Calculated properties

## AlCuAgPt (space group Pmmm)
DFT-PBEsol results
unit-cell volume: 56.73 Å³
number of atoms in the cell: 4

## MoFe2Na2O5 (space group P-1)
r2SCAN+U results
unit-cell volume: 221.0 Å³
number of formula units Z: 2

## HfSrSb2Se2 (space group P4mm)
DFT-PBE results
unit-cell volume: 157.3 Å³
number of atoms in the cell: 6

## TlCdF6 (space group R-3)
DFT-PBEsol results
unit-cell volume (hexagonal axes): 405.4 Å³
number of atoms in the cell: 24